DFT results

r2SCAN+rVV10 run on monoclinic CrAu5 (P2/m, No. 10) (remark: not the ground state) finished: volume of the unit cell (6 atoms) = 101.5 Å³
r2SCAN+D4 run on SbF3 (Ama2) finished: conventional cell volume = 255.0 Å³, number of formula units Z = 4
r²SCAN run on Hf14ZrTaO32 (P1) finished: conventional cell volume = 553.0 Å³, number of atoms in the cell = 48
r2SCAN+U run on monoclinic MnVO4 (C2/c, No. 15) finished: volume of the conventional unit cell (Z = 4) = 292.1 Å³
r2SCAN+rVV10 run on triclinic C15H18N2O4S (P-1, No. 2) finished: cell volume = 718.4 Å³, number of formula units Z = 2
PET-MAD-S 1.6 (machine-learned potential) run on tetragonal Hf4NbN4 (I4/m, No. 87) finished: volume of the unit cell (Z = 2) = 226.8 Å³
HSEsol run on orthorhombic Co5Al6 (Immm, No. 71) finished: conventional cell volume (Z = 2) = 258.0 Å³
PET-OMAD-S (machine-learned potential) run on rhombohedral Pb4SSeTe2 (R3m, No. 160) finished: cell volume V (hexagonal axes) = 746.8 Å³, number of formula units Z = 3, volume per atom = 31.12 Å³
PET-OMAD-S+D3(BJ) (machine-learned potential) run on Mo4S7Se (Cm) finished: volume of the conventional unit cell = 398.0 Å³, number of formula units Z = 2
GGA-PBEsol run on HfZrSi2O8 (Pmm2) finished: unit cell volume = 134.2 Å³, number of formula units Z = 1
SCAN+rVV10 run on tetragonal Mg2GaSn (I4/mmm, No. 139) finished: unit cell volume = 165.4 Å³, number of formula units Z = 2
r2SCAN+SOC run on tetragonal PtAl4Ga (P4/mmm, No. 123) finished: unit-cell volume (Z = 1) = 105.6 Å³, volume per atom = 17.60 Å³